DFT results

r2SCAN+U+rVV10 predicts that TlCuCoCl6 (space group #1) has an energy above hull of 64 meV/atom, a density of 4.21 g/cm³ and a formation energy with spin-orbit coupling of -0.844 eV/atom.